DFT results

* Sn2SiGeSe6 (R3): GGA-PBEsol volume of the conventional unit cell (hexagonal axes) 722.8 Å³, number of atoms in the cell 30
* full-Heusler Ni2HfSn (Fm-3m, no. 225): BLYP volume of the conventional unit cell 259.8 Å³, number of formula units Z 4, volume per atom 16.24 Å³
* YSc3Al2N6 (P2/m, no. 10): rVV10 volume of the conventional unit cell (12 atoms) 136.6 Å³, volume per atom 11.38 Å³
* Re2FeGe (I-4m2, no. 119): r²SCAN volume of the conventional unit cell (Z = 2) 110.4 Å³
* Sc2AsSb (P4/mmm): r2SCAN+SOC volume of the conventional unit cell 92.18 Å³, number of atoms in the cell 4
* RuAl2 (I4/mmm, no. 139): GGA-PBEsol volume of the conventional unit cell (Z = 2) 82.08 Å³, volume per atom 13.68 Å³
* Pb2Bi4Sb2Te11 (R-3m, no. 166): r²SCAN volume of the conventional unit cell (hexagonal axes, Z = 3) 2024 Å³
* post-aragonite calcium carbonate (Pmmn, no. 59): HSE06 volume of the conventional unit cell (Z = 2) 108.2 Å³, volume per atom 10.82 Å³
* wurtzite beryllia: PET-OMat-S (machine-learned potential) volume of the conventional unit cell (Z = 2) 28.25 Å³, volume per atom 7.064 Å³
* CaCdAl8O14 (C2, no. 5): PBE0 volume of the conventional unit cell (Z = 2) 590.0 Å³, volume per atom 12.29 Å³
* Co2AgAl3 (P4/mmm, no. 123): HSE06 volume of the conventional unit cell 77.89 Å³, number of atoms in the cell 6
* KPd2Bi2 (C2/m, no. 12): r2SCAN+rVV10 volume of the conventional unit cell (Z = 2) 264.6 Å³